Q: What does DFT (LDA) give for BaCaSnBiO6 (space group F-43m) (at 12 GPa)?
A: The density of states within about 0.2 eV of the Fermi energy is 0.099 states/eV per atom.

Task: estimate the DFT-r2SCAN result for La3CuAu3 (space group Imm2).
Answer: bulk elastic modulus 69 GPa

Q: What does DFT-r2SCAN give for Rh₂PdZn₃ intermetallic (space group Cmmm)?
A: The absorptive part of the interband relative permittivity at 0.5 eV is 37, the absorptive part of the interband relative permittivity at 0.75 eV is 19, the absorptive part of the interband relative permittivity at 1 eV is 17, the absorptive part of the interband relative permittivity at 1.25 eV is 17, the absorptive part of the interband relative permittivity at 1.5 eV is 17 and the absorptive part of the interband relative permittivity at 2 eV is 17.

Task: estimate the DFT (LDA) result for Mg₂Sc₂Ni intermetallic (space group Fmmm).
Answer: density of states within about 0.4 eV of the Fermi energy 0.740 states/eV per atom

Q: What does DFT-r2SCAN give for melilite-type Be₂Y₂GeO₇?
A: The maximum phonon wavenumber is 1030 cm^-1, the frequency of the uppermost LO branch as q → 0 is 1023 cm^-1, the phonon band centre is 451 cm^-1, the Debye temp. (from avg. phonon frequency) is 865 K, the max. phononic bandgap width is 55 cm^-1 and the zero-point vibrational energy is 83.9 meV atom⁻¹.

Task: estimate the HSEsol result for Zr₃In₂Ga intermetallic (space group P4/mmm).
Answer: mean atomic volume 20.2 Å³/atom

Q: What does r2SCAN+rVV10 give for Cs₅H₂F₃ (space group C2/m)?
A: The average net Bader charge per Cs atom is 0.84 e, the average net Bader charge per H atom is -0.77 e and the average net Bader charge per F atom is -0.88 e.

Q: What does BEEF-vdW give for LaCuAl intermetallic (space group P6̄2m)?
A: The density is 5.82 g/cm3 and the electronic density of states at the Fermi level N(E_F) is 0.65 per eV per atom.

Task: estimate the DFT-r2SCAN result for CuZn4 (space group I4/m).
Answer: absorptive part of the interband relative permittivity at 3 eV 7.2 and absorptive part of the interband relative permittivity at 5 eV 4.5

Task: estimate the HSEsol result for C₈H₂Br₄O₄ (space group C2/m).
Answer: theoretical bandgap 4.21 eV

Q: What does DFT-r2SCAN give for cubic Cu₅Gd?
A: The nearest-neighbour spacing d(Cu–Cu) is 2.45 angstrom and the nearest-neighbour bond length d(Gd–Cu) is 2.91 angstrom.

Task: estimate the DFT-r2SCAN result for La₂ScRh₄Sn₃ intermetallic (space group P4̄m2).
Answer: real part of the dielectric constant at a wavelength of 633 nm 5.4 and ε_2 at 633 nm 17

Q: What does r2SCAN+SOC give for a neutral Ag-on-Zr antisite in ScZrIrAg intermetallic (space group F4̄3m) (32 atoms/cell)?
A: The density of states within about 0.4 eV of the Fermi energy is 0.630 states/eV per atom.

Task: estimate the DFT-r2SCAN result for CaPt₄Ga₂ intermetallic (space group I4/mmm).
Answer: density 13.60 g/cm3, energy relative to the most stable decomposition products 191 meV atom⁻¹, crystal binding energy relative to isolated atoms 5.02 eV per atom and electronic density of states at the Fermi level N(E_F) 0.35 per eV per atom

Q: What does r2SCAN+U+rVV10 give for Ti₂Mn₂O₅Br₂ (space group I4/mmm)?
A: The magnetic moment is 0.00 μB/atom.

Task: estimate the rev-vdW-DF2 result for Pt5S2Se4Te4 (space group P3m1).
Answer: ΔE_f -0.35 eV per atom